Computed values

crystal  symmetry  case  method  remark  result
Bi3Al5O12  Ia-3d  O vacancy, in the growth that favours it most  r²SCAN with HSE06 band edges  further charges may be stable  defect formation energy at the valence band maximum (q = +2) -1.41 eV; defect formation energy at the valence band maximum (q = +1) 1.30 eV; defect formation energy at the valence band maximum (q = 0) 3.57 eV; defect formation energy at the valence band maximum (q = -1) 7.08 eV; defect formation energy at the valence band maximum (q = -2) 10.26 eV
indium monoxide (InO)  I4/mmm  V$_\text{O}$, in the growth that favours it most  r²SCAN with HSE06 band edges  further charges may be stable  defect formation energy at the valence band maximum (q = +2) -1.41 eV; defect formation energy at the valence band maximum (q = +1) -0.04 eV; defect formation energy at the valence band maximum (q = 0) 1.31 eV
Ba$_{3}$ThSe$_{5}$S$_{2}$  Imm2  V$_\text{Th}$, in the growth that favours it most  r²SCAN+rVV10 with HSE06 band edges  further charges may be stable  defect formation energy at the valence band maximum (q = -2) 5.88 eV; defect formation energy at the valence band maximum (q = -3) 7.53 eV; defect formation energy at the valence band maximum (q = -4) 9.26 eV
Ba2Cu2Cd2S5  C2/m  La on Ba's site, in the growth that favours it most  r²SCAN with HSE06 band edges  -  defect formation energy at the valence band maximum (q = +1) 0.10 eV
Al4SiO8  C2/m  interstitial Si, in the growth that favours it most  r²SCAN with HSE06 band edges  -  defect formation energy at the valence band maximum (q = +4) -8.70 eV; defect formation energy at the valence band maximum (q = +2) -2.79 eV; defect formation energy at the valence band maximum (q = +1) 1.97 eV; defect formation energy at the valence band maximum (q = 0) 5.68 eV; defect formation energy at the valence band maximum (q = -1) 11.53 eV; defect formation energy at the valence band maximum (q = -2) 18.01 eV
low-temperature monoclinic bismuth phosphate  -  Fe$_\text{Bi}$, in the growth that favours it most  r²SCAN with HSE06 band edges  -  defect formation energy at the valence band maximum (q = -1) 4.26 eV; defect formation energy at the valence band maximum (q = -2) 9.35 eV
ordered Sc$_{0.25}$Al$_{0.75}$N  Cm  Al$_\text{N}$, site 2a at 0.3 0 0.29, in the growth that favours it most  r²SCAN with HSE06 band edges  -  defect formation energy at the valence band maximum (q = +1) 3.06 eV; defect formation energy at the valence band maximum (q = 0) 5.98 eV; defect formation energy at the valence band maximum (q = -1) 9.41 eV
kyanite (Al$_{2}$SiO$_{5}$)  P$\bar{1}$  V$_\text{O}$, site 2i at 0.44 0.72 0.94, in the growth that favours it most  r²SCAN with HSE06 band edges  further charges may be stable  defect formation energy at the valence band maximum (q = +2) -3.88 eV; defect formation energy at the valence band maximum (q = +1) -1.21 eV; defect formation energy at the valence band maximum (q = 0) 2.09 eV
Rb$_{2}$TbScTe$_{4}$  P2/m  Sc$_\text{Tb}$, in the growth that favours it most  r²SCAN+rVV10 with HSE06 band edges  -  defect formation energy at the valence band maximum (q = 0) -0.08 eV
BaTb$_{2}$S$_{4}$  Pnma  V$_\text{Tb}$, site 4c at 0.07 0.25 0.39, in the growth that favours it most  r²SCAN+rVV10 with HSE06 band edges  further charges may be stable  defect formation energy at the valence band maximum (q = +3) 1.85 eV; defect formation energy at the valence band maximum (q = +2) 2.13 eV; defect formation energy at the valence band maximum (q = +1) 2.24 eV; defect formation energy at the valence band maximum (q = 0) 3.46 eV; defect formation energy at the valence band maximum (q = -1) 3.98 eV; defect formation energy at the valence band maximum (q = -2) 5.16 eV
BaLa2ZnO5  I4/mcm  Ba vacancy, in the growth that favours it most  r²SCAN with HSE06 band edges  further charges may be stable  defect formation energy at the valence band maximum (q = +2) 3.39 eV; defect formation energy at the valence band maximum (q = 0) 4.17 eV; defect formation energy at the valence band maximum (q = -1) 4.32 eV; defect formation energy at the valence band maximum (q = -2) 4.94 eV
yttrium(III) selenide (Y$_{2}$Se$_{3}$)  Fddd  V$_\text{Se}$, site 16e at 0.37 0.12 0.12, in the growth that favours it most  r²SCAN+rVV10 with HSE06 band edges  further charges may be stable  defect formation energy at the valence band maximum (q = +2) -1.01 eV; defect formation energy at the valence band maximum (q = +1) 0.35 eV
chalcopyrite silver gallium telluride  -  Mg$_\text{Ga}$, in the growth that favours it most  r²SCAN+rVV10 with HSE06 band edges  -  defect formation energy at the valence band maximum (q = 0) 0.75 eV; defect formation energy at the valence band maximum (q = -1) 0.79 eV
sodium ditellurite (Na$_{2}$Te$_{2}$O$_{5}$)  C2/c  Te$_\text{i}$, in the growth that favours it most  r²SCAN with HSE06 band edges  further charges may be stable  defect formation energy at the valence band maximum (q = +2) -0.41 eV; defect formation energy at the valence band maximum (q = +1) 1.60 eV; defect formation energy at the valence band maximum (q = 0) 3.21 eV; defect formation energy at the valence band maximum (q = -1) 6.44 eV
Sr$_{2}$SnS$_{4}$  Ama2  Sr$_\text{Sn}$, in the growth that favours it most  r²SCAN+rVV10 with HSE06 band edges  -  defect formation energy at the valence band maximum (q = +4) 0.82 eV; defect formation energy at the valence band maximum (q = +3) 0.69 eV; defect formation energy at the valence band maximum (q = +2) 1.16 eV; defect formation energy at the valence band maximum (q = +1) 2.54 eV; defect formation energy at the valence band maximum (q = 0) 3.52 eV; defect formation energy at the valence band maximum (q = -2) 6.65 eV
SrSc2(SeO3)4  P-1  Mg on Sc's site, site 1b at 0 0 0.5, in the growth that favours it most  r²SCAN with HSE06 band edges  further charges may be stable  defect formation energy at the valence band maximum (q = -1) 2.32 eV
AgCuGa2Te2Se2  C2  Mg on Cu's site, in the growth that favours it most  r²SCAN+rVV10 with HSE06 band edges  -  defect formation energy at the valence band maximum (q = +1) -0.07 eV; defect formation energy at the valence band maximum (q = 0) 1.11 eV; defect formation energy at the valence band maximum (q = -1) 3.02 eV
TiFeRuSi  F$\bar{4}$3m  Ga$_\text{Si}$, in the growth that favours it most  r²SCAN with HSE06 band edges  -  defect formation energy at the valence band maximum (q = 0) 0.38 eV; defect formation energy at the valence band maximum (q = -1) 0.38 eV
theta-alumina  -  Ti$_\text{Al}$, site 4i at 0.34 0 0.18, in the growth that favours it most  r²SCAN with HSE06 band edges  -  defect formation energy at the valence band maximum (q = +1) -2.98 eV; defect formation energy at the valence band maximum (q = -1) 6.64 eV; defect formation energy at the valence band maximum (q = -2) 13.96 eV
beta-gallium oxide  -  Ni$_\text{i}$, in the growth that favours it most  r²SCAN with HSE06 band edges  further charges may be stable  defect formation energy at the valence band maximum (q = +4) -4.08 eV; defect formation energy at the valence band maximum (q = +3) -3.31 eV; defect formation energy at the valence band maximum (q = +1) 0.07 eV; defect formation energy at the valence band maximum (q = 0) 3.50 eV
CuIn$_{3}$P$_{2}$Te$_{2}$  P$\bar{4}$m2  Mg$_\text{In}$, site 1d at 0 0 0.5, in the growth that favours it most  r²SCAN+rVV10 with HSE06 band edges  -  defect formation energy at the valence band maximum (q = 0) 0.92 eV; defect formation energy at the valence band maximum (q = -1) 0.96 eV
YZnPO  R$\bar{3}$m  V$_\text{Zn}$, in the growth that favours it most  r²SCAN with HSE06 band edges  -  defect formation energy at the valence band maximum (q = 0) 2.14 eV; defect formation energy at the valence band maximum (q = -1) 2.16 eV; defect formation energy at the valence band maximum (q = -2) 2.25 eV
Ca2SnO4  Imma  Sn on Ca's site, site 4a at 0 0 0, in the growth that favours it most  r²SCAN with HSE06 band edges  further charges may be stable  defect formation energy at the valence band maximum (q = +2) -5.34 eV
CaAl$_{2}$Te$_{4}$  P4/nbm  Mg$_\text{Al}$, site 2d at 0.75 0.25 0.5, in the growth that favours it most  r²SCAN+rVV10 with HSE06 band edges  further charges may be stable  defect formation energy at the valence band maximum (q = 0) 1.28 eV; defect formation energy at the valence band maximum (q = -1) 1.39 eV
SrVO$_{2}$(SeO$_{3}$)F  Pbca  Vac$_\text{O}$, site 8c at 0.13 0.61 0.39, in the growth that favours it most  r²SCAN with HSE06 band edges  further charges may be stable  defect formation energy at the valence band maximum (q = +2) -3.18 eV; defect formation energy at the valence band maximum (q = +1) -1.07 eV; defect formation energy at the valence band maximum (q = 0) 1.36 eV
Mg$_{2}$TaN$_{3}$  C2/m  Tm$_\text{Mg}$, site 4g at 0 0.34 0, in the growth that favours it most  r²SCAN with HSE06 band edges  further charges may be stable  defect formation energy at the valence band maximum (q = +1) -1.46 eV
YSc$_{5}$N$_{6}$  C2/m  C$_\text{N}$, site 4i at 0.26 0 0.74, in the growth that favours it most  r²SCAN with HSE06 band edges  -  defect formation energy at the valence band maximum (q = +1) 1.95 eV; defect formation energy at the valence band maximum (q = 0) 1.25 eV; defect formation energy at the valence band maximum (q = -1) 1.67 eV
Pb$_{3}$ZrTi$_{2}$O$_{9}$  Pmm2  N$_\text{O}$, site 1c at 0.5 0 0.65, in the growth that favours it most  r²SCAN with HSE06 band edges  -  defect formation energy at the valence band maximum (q = +3) 1.42 eV; defect formation energy at the valence band maximum (q = +2) 1.69 eV; defect formation energy at the valence band maximum (q = 0) 3.54 eV; defect formation energy at the valence band maximum (q = -1) 4.23 eV
SrAs  P-62m  O on As's site, site 4h at 1/3 2/3 0.21, in the growth that favours it most  r²SCAN+rVV10 with HSE06 band edges  further charges may be stable  defect formation energy at the valence band maximum (q = +1) 2.11 eV; defect formation energy at the valence band maximum (q = 0) 2.07 eV; defect formation energy at the valence band maximum (q = -1) 2.22 eV
Li$_{4}$Ca$_{2}$MgSi$_{2}$N$_{6}$  C2/m  Al$_\text{Si}$, in the growth that favours it most  r²SCAN with HSE06 band edges  further charges may be stable  defect formation energy at the valence band maximum (q = +1) 1.94 eV; defect formation energy at the valence band maximum (q = 0) 1.48 eV; defect formation energy at the valence band maximum (q = -1) 2.42 eV
ordered Ga$_{0.5}$Al$_{0.5}$N  P3m1  N$_\text{i}$, in the growth that favours it most  r²SCAN with HSE06 band edges  -  defect formation energy at the valence band maximum (q = +3) 3.66 eV; defect formation energy at the valence band maximum (q = +2) 3.33 eV; defect formation energy at the valence band maximum (q = +1) 3.62 eV; defect formation energy at the valence band maximum (q = 0) 5.58 eV; defect formation energy at the valence band maximum (q = -1) 8.21 eV
Ba$_{2}$ZnBi$_{2}$  Ibam  Ba$_\text{Zn}$, in the growth that favours it most  r²SCAN+rVV10 with HSE06 band edges  -  defect formation energy at the valence band maximum (q = 0) 1.76 eV